Within r2SCAN meta-GGA, Cs2ZnOs(CN)6 (Fm-3m) is found to have a mean Bader charge (Cs) of 0.92 e, a mean Bader charge (Zn) of 1.44 e, a mean Bader charge (Os) of 1.21 e, a mean Bader charge (C) of 0.77 e and a mean Bader charge (N) of -1.52 e.